{"formula": "gamma-TiAl", "sg": "P4/mmm", "xc": "r²SCAN", "unit-cell volume (2 atoms) [Å³]": 32.10, "volume per atom [Å³]": 16.05}